At the GGA-PBEsol level, a neutral vacant indium site (Va<sub>In</sub>) in Y<sub>2</sub>InAlN<sub>4</sub> (#6) (supercell of 32 atoms) shows a net spin moment of the cell of 3 μB and a largest spin moment on one atom of 0.516 μB.

According to PBEsol+SOC, Ag substituting for Al (6-fold site) in θ-Al2O3 (C2/m) (1 in 12) has a net spin moment of the cell of 1.995 μB, a largest spin moment on one atom of 0.742 μB and a largest orbital moment on one atom, in size of 0.106 μB.